Simulation summary

r2SCAN meta-GGA gives Hf2Mn3Ni (R-3m) a mean interband ε2 from 800 to 2500 nm of 38.